Calculated properties

With r2SCAN, we obtain for ferroelectric orthorhombic hafnium dioxide (-1% biaxial strain in the (001) plane) a longest distance from Hf to its first shell of neighbours of 2.220 Å and a strain normal to the (001) plane of 0.627 %.